Computed values

r2SCAN with spin–orbit coupling run on BaC2S2O6F6 [C2/c], electrons finished: S (300 K, doping 1e+18 cm⁻³) = -665 μV K⁻¹, S (300 K, doping 1e+19 cm⁻³) = -467 μV K⁻¹, S (300 K, doping 1e+20 cm⁻³) = -273 μV K⁻¹, S (300 K, doping 1e+21 cm⁻³) = -99 μV K⁻¹
r2SCAN meta-GGA run on orthorhombic FePd2Se2 [Ibam, No. 72], ε = -2.4% along [010], all other strain components zero finished: density of electronic states g(E) within roughly 0.2 eV on either side of the Fermi level = 0.568 states/eV per atom, degree of spin polarisation around EF = -1.35 %, largest local spin magnetic moment μ_spin = 2.740 Bohr magnetons
r2SCAN+rVV10 run on monoclinic Y3S5 [P21/c, No. 14] finished: ρ = 4.14 g/cm^3, formation energy with respect to competing phases = 45 meV per atom, E_coh per atom = 5.79 eV/atom
PET-OMat-S (machine-learned potential) run on Mg2Cd4S3Se3 [P2/m], Cl substituting for Se (next to 2 Cd and 4 Mg), 1 in 6 finished: substitutional energy = -0.6 eV
r2SCANh run on trigonal SrMg5Zn12N12 [P-31m, No. 162] finished: mean atomic volume = 11 A^3/atom
HSE06 hybrid DFT run on ZnSe, Al atom occupying a Zn lattice site complexed with an Al atom occupying a Zn lattice site (Al_Zn–Al_Zn) (remark: shallow levels aren't counted) finished: lowest-energy charge state throughout the bandgap = 2 e
PET-OMat-S (machine-learned potential) run on tetragonal Ga2Te5 [I4/m, No. 87], In atom occupying a Ga lattice site (In_Ga), 1 out of 8 finished: substitutional energy = 0.1 eV
r2SCAN meta-GGA run on triclinic Cs2Hg3Pb2S8 [P-1, No. 2] finished: conduction-band effective mass = 0.55 mₑ
r2SCAN+rVV10 run on monoclinic Y2AtCl2 [C2/m, No. 12] finished: DOS effective mass md* of the conduction band = 3.1 mₑ, effective density of states at the conduction band edge at room temperature = 1.3e+20 cm⁻³, E_CB2 − E_CB1 = 0.02 eV, effective mass of a hole (m*h) = 9.0 mₑ, m*_DOS,h = 10 mₑ, Nv at room temperature = 8.2e+20 cm⁻³
r2SCAN meta-GGA run on delta′-NbN [P63/mmc, No. 194], uniaxial strain ε = +1.5% along [11-20] finished: unit cell dimension a = 2.970 Å, unit-cell parameter c = 5.567 Å, ρ = 8.267 g/cm^3, average nearest-neighbor distance ⟨dNN⟩ = 2.205 Å, distance from niobium to the closest atom in its first coordination shell = 2.205 Å, maximum first-shell bond length around niobium = 2.220 Å; vs observed: unstrained NbN (fcc, Fm-3m): density = 8.4 g/cm³ (298 K); unstrained NbN (hexagonal, P63/mmc): a = 2.968, c = 5.548 Å
r2SCAN+rVV10 run on tetragonal RbLiHgSe2 [I-4m2, No. 119] finished: distance between the nearest mercury and selenium atoms = 2.68 Å, distance between the nearest lithium and selenium atoms = 2.68 Å, distance between the nearest rubidium and selenium atoms = 3.62 Å
r2SCAN+rVV10 run on monoclinic ordered SiSe0.5S1.5 [Cm, No. 8] finished: G = 7.3 GPa, Young's modulus = 18.9 GPa, Poisson's ratio ν = 0.30, ρ = 2.52 g/cm^3, hydrostatic bulk modulus = 11.8 GPa, universal anisotropic index = 32